{"compound": "triclinic C5H12Br3Cu2N", "space_group": "P-1", "method": "r2SCAN+rVV10", "formation energy [eV/atom]": -0.27}